crystal & space group & method & result \\
\hline
HfTi$_2$O & Cmmm & PBEsol+DMFT at 600 K with a fixed double counting & percentage of magnetic-ion-derived states at the poorer edge of the DMFT gap E$_g$, reported as 0 if E$_g$ is zero or set by a wide band 0.00 % \\
Ca$_5$Sn$_3$ & I4/mcm & r2SCAN meta-GGA & solar absorptance α$_s$ (opaque) 53 %; visible light transmission (VLT) through a 10 nm film 18 %; energy width ΔE of the hyperbolic window 0.00 eV; absorptive part ε$_2$ of the interband dielectric function averaged from 800 to 2500 nm 7.3 \\